Computed values

| formula | symmetry | method | result |
|---|---|---|---|
| Ca2ErUO6 | R3 | r²SCAN+U | U-site m_spin magnitude (incl. SOC, excl. 4f moments) 0.89 μ_B; net spin magnetic moment with spin-orbit coupling, excluding 4f moments 0.95 μB per formula unit |
| TmAcNpO6 | P-31c | r2SCAN | Np-site m_spin magnitude (incl. SOC, excl. 4f moments) 0.97 μ_B; net spin magnetic moment with spin-orbit coupling, excluding 4f moments 0.94 μB per formula unit |
| Ho6OsO12 | R-3 | r2SCAN | Os-site m_spin magnitude (incl. SOC, excl. 4f moments) 0.86 μ_B; net spin magnetic moment with spin-orbit coupling, excluding 4f moments 0.08 μB per formula unit |
| SmScHgTl | F-43m | r2SCAN | Sm-site m_spin magnitude (incl. SOC, excl. 4f moments) 0.15 μ_B; Sc-site m_spin magnitude (incl. SOC, excl. 4f moments) 0.40 μ_B; net spin magnetic moment with spin-orbit coupling, excluding 4f moments 0.88 μB per formula unit |